First-principles data

[r²SCAN] Mg3IrO6 [R-3], neutral Mg vacancy, Mg-rich: energy of formation with atoms fixed at their unrelaxed positions = 8.95 eV, change in total magnetization = 0.0 μB
[r²SCAN] Sr2FeCrAsO3 [P4/nmm], neutral point defect V_Fe, under iron-rich conditions: energy of formation with atoms fixed at their unrelaxed positions = 0.70 eV
[r²SCAN] IrAg2Zn3 [Cmmm], neutral Ir vacancy, Ir-rich: energy of formation with atoms fixed at their unrelaxed positions = 1.20 eV, change in total magnetization = 0.0 μB
[r²SCAN] barium metaphosphate [P21/c], neutral point defect V_O, 4e site (0.29, 0.03, 0.82), under O-rich conditions: energy of formation with atoms fixed at their unrelaxed positions = 4.60 eV, change in total magnetization = 0.0 μB
[r²SCAN] TbHg [Pm-3m], neutral point defect V_Tb, under terbium-rich conditions: energy of formation with atoms fixed at their unrelaxed positions = 1.87 eV
[r²SCAN] FeB4 [Pnnm], neutral B vacancy, site 4g at 0.25 0.69 0, B-rich: energy of formation with atoms fixed at their unrelaxed positions = 0.02 eV
[r²SCAN] PdCu4 [P42/m], neutral Pd vacancy, Pd-rich: energy of formation with atoms fixed at their unrelaxed positions = 1.79 eV, change in total magnetization = 0.0 μB
[r2SCAN+rVV10] antiperovskite Ba3SnO [Pm-3m], neutral point defect V_Ba, under barium-rich conditions: energy of formation with atoms fixed at their unrelaxed positions = 3.21 eV
[r²SCAN] Mo15Se19 [P63/m], neutral point defect V_Se, 4e site (0, 0, 0.16), under Se-rich conditions: energy of formation with atoms fixed at their unrelaxed positions = 2.71 eV, change in total magnetization = 0.0 μB
[r²SCAN] ScNiGe [Pnma], neutral point defect V_Ni, under nickel-rich conditions: energy of formation with atoms fixed at their unrelaxed positions = 1.59 eV, change in total magnetization = 0.0 μB
[r²SCAN] FeCo2Ge2 [Pmma], neutral Co vacancy, site 2f at 0.25 0.5 0.17, Co-rich: energy of formation with atoms fixed at their unrelaxed positions = 0.58 eV
[r²SCAN] sodalite-type Mg4P6N12S, neutral point defect V_P, under phosphorus-rich conditions: energy of formation with atoms fixed at their unrelaxed positions = 13.66 eV, change in total magnetization = 1 μB
[r²SCAN] Sc2VO4(AsO4) [I-4m2], neutral O vacancy, site 8i at 0.31 0 0.07, O-rich: energy of formation with atoms fixed at their unrelaxed positions = 3.69 eV, change in total magnetization = 0.0 μB
[r²SCAN] Mg3N2 [Ia-3], neutral N vacancy, site 8a at 0 0 0, N-rich: energy of formation with atoms fixed at their unrelaxed positions = 4.29 eV
[r²SCAN] wurtzite gallium arsenide [P63mc], neutral point defect V_Ga, under gallium-rich conditions: energy of formation with atoms fixed at their unrelaxed positions = 3.82 eV
[r²SCAN] Ruddlesden-Popper distrontium iridium tetroxide, neutral point defect V_Ir, under iridium-rich conditions: energy of formation with atoms fixed at their unrelaxed positions = 4.49 eV, change in total magnetization = 3.5 μB
[r²SCAN] Mg2Rh5AlB2 [P4/mbm], neutral point defect V_B, under boron-rich conditions: energy of formation with atoms fixed at their unrelaxed positions = 2.05 eV, change in total magnetization = 0.0 μB
[r²SCAN] MgAl2Si2 [P-3m1], neutral point defect V_Mg, under magnesium-rich conditions: energy of formation with atoms fixed at their unrelaxed positions = 1.41 eV
[r²SCAN] Sc2Cu2In [P4/mbm], neutral point defect V_Sc, under scandium-rich conditions (remark: ends as Cu on Sc's site beside a vacancy of Cu): energy of formation with atoms fixed at their unrelaxed positions = 3.08 eV, change in total magnetization = 0.0 μB
[r²SCAN] ErCoC2 [Amm2], neutral point defect V_Er, under erbium-rich conditions: energy of formation with atoms fixed at their unrelaxed positions = 5.39 eV, change in total magnetic moment excluding 4f moments = 0.0 μB
[r²SCAN] Nb4CoSi [P4/mcc], neutral Nb vacancy, Nb-rich: energy of formation with atoms fixed at their unrelaxed positions = 3.84 eV, change in total magnetization = 0.0 μB
[r²SCAN] Ga7AlAs8 [F-43m], neutral Al vacancy, Al-rich: energy of formation with atoms fixed at their unrelaxed positions = 4.47 eV
[r2SCAN+rVV10] C17H15CdNO6 [C2/c], neutral point defect V_H, at (0.14, 0.41, 0.91), Wyckoff 8f, μ_H at the H-rich limit: energy of formation with atoms fixed at their unrelaxed positions = 2.29 eV, change in total magnetization = 1 μB
[r²SCAN] BeSiAsP [Cc], neutral point defect V_As, under arsenic-rich conditions: energy of formation with atoms fixed at their unrelaxed positions = 3.89 eV, change in total magnetization = 1 μB